Computed values

Li4RhTiO6 (C2, #5) by r2SCAN => valence-band separation Ev1 − Ev2 within the VBM spin channel 0.22 eV
W(PO4)F (C2/c, #15) by r2SCAN+U => valence-band separation Ev1 − Ev2 within the VBM spin channel 0.00 eV
Fe4OF7 (Cm, #8) by r2SCAN+U => valence-band separation Ev1 − Ev2 within the VBM spin channel 0.20 eV, ΔE to VB top of opposite spin 0.81 eV
AcMn2PaO8 (I-4) by r2SCAN+U => valence-band separation Ev1 − Ev2 within the VBM spin channel 0.06 eV
Gd2Zr2O7 (Fd-3m, #227) by r2SCAN => valence-band separation Ev1 − Ev2 within the VBM spin channel 0.00 eV
RbFeP2O7 (P2_1/c, #14) by r2SCAN+U => valence-band separation Ev1 − Ev2 within the VBM spin channel 0.06 eV
BaCaVF6 (P-31c, #163) by r2SCAN+U => valence-band separation Ev1 − Ev2 within the VBM spin channel 0.00 eV
Zn2MnPN4 (I-42m) by r2SCAN => valence-band separation Ev1 − Ev2 within the VBM spin channel 0.11 eV
Li2PaSnCl8 (P-1) by r2SCAN+rVV10 => valence-band separation Ev1 − Ev2 within the VBM spin channel 1.54 eV, ΔE to VB top of opposite spin 1.54 eV
LaCuNb2O7Br (P4/mmm, #123) by r2SCAN => valence-band separation Ev1 − Ev2 within the VBM spin channel 0.87 eV
BaAg2RuF8 (P2/m, #10) by r2SCAN => valence-band separation Ev1 − Ev2 within the VBM spin channel 0.32 eV
Cs2ReI2Br4 (I4/mmm) by r2SCAN+rVV10 => valence-band separation Ev1 − Ev2 within the VBM spin channel 0.00 eV